Computed values

cubic Ba4AgSb3O12 [Im-3m]; DFT (r2SCAN); energy above hull 0.0 meV/atom; cohesive energy 4.83 eV/atom; density 6.90 g/cm³; formation energy with spin-orbit coupling -2.185 eV/atom
tetragonal LiBeP [P4/nmm]; DFT (r2SCAN); static dielectric constant 15